the interface of Si with Si0.96875Sn0.03125 grown on Si0.75Ge0.25(001) was studied in HSE06+SOC, where its Ec(second layer) - Ec(first layer) equals 0.0701 eV, its Ev(first layer) - Ev(second layer) equals -0.0491 eV, its theoretical band gap of the first layer equals 0.961 eV and its theoretical band gap of the second layer equals 0.982 eV. the interface of Ge with Si0.78125Ge0.21875 grown on Si(001) was studied in HSE06+SOC, where its Ec(second layer) - Ec(first layer) equals -0.330 eV, its Ev(first layer) - Ev(second layer) equals 0.830 eV, its theoretical band gap of the first layer equals 0.455 eV and its theoretical band gap of the second layer equals 0.956 eV. the interface of Al0.8125Ga0.1875N with Al0.375Ga0.625N grown on AlN(0001) was studied in HSE06+SOC, where its Ec(second layer) - Ec(first layer) equals -0.624 eV, its theoretical band gap of the first layer equals 5.180 eV and its theoretical band gap of the second layer equals 4.133 eV. Within HSE06+SOC, the interface of CdS0.4375Se0.5625 with Cd0.125Mg0.875S0.25Te0.75 grown on GaSb(001) is found to have an Ec(second layer) - Ec(first layer) of 1.213 eV, a theoretical band gap of the first layer of 1.574 eV and a theoretical band gap of the second layer of 2.394 eV. Within HSE06+SOC, the interface of InAs0.25Sb0.75 with In0.875Ga0.125Sb grown on InAs0.25Sb0.75(001) (remark: a layer has next to no gap) is found to have an Ec(second layer) - Ec(first layer) of 0.251 eV, an Ev(first layer) - Ev(second layer) of -0.135 eV, a theoretical band gap of the first layer of -0.051 eV and a theoretical band gap of the second layer of 0.065 eV. Within HSE06+SOC, the interface of Hg0.5625Mg0.4375Se0.125Te0.875 with CdTe grown on CdTe(001) is found to have an Ec(second layer) - Ec(first layer) of 0.388 eV, an Ev(first layer) - Ev(second layer) of 0.020 eV, a theoretical band gap of the first layer of 0.858 eV and a theoretical band gap of the second layer of 1.266 eV. the interface of InP with In0.5Al0.25Ga0.25As0.625P0.375 grown on InAs0.25P0.75(001) was studied in HSE06+SOC, where its Ec(second layer) - Ec(first layer) equals 0.0674 eV, its Ev(first layer) - Ev(second layer) equals -0.211 eV, its theoretical band gap of the first layer equals 1.30 eV and its theoretical band gap of the second layer equals 1.15 eV. ZnO/Mg0.125Cd0.125Zn0.75O on ZnO(0001) was studied in HSE06+SOC, where its Ec(second layer) - Ec(first layer) equals -0.155 eV, its theoretical band gap of the first layer equals 2.47 eV and its theoretical band gap of the second layer equals 2.40 eV. Within a dielectric-dependent hybrid+SOC, the interface of K0.5Na0.5Ta0.75Nb0.25O3 with Ba0.5Pb0.5TiO3 grown on SrTiO3(001) (remark: this method failed a lab check: barrier for electrons) is found to have an Ec(second layer) - Ec(first layer) of -0.048 eV. Within HSE06+SOC, the interface of AlSb with In0.3125Al0.6875Sb grown on AlSb(001) is found to have an Ec(second layer) - Ec(first layer) of -0.002 eV, an Ev(first layer) - Ev(second layer) of -0.234 eV, a theoretical band gap of the first layer of 1.543 eV and a theoretical band gap of the second layer of 1.307 eV.